First-principles data

According to r2SCAN+rVV10, NiPS$_4$ [#2] has a specific heat at constant volume at 298 K of 0.578 J/(g K).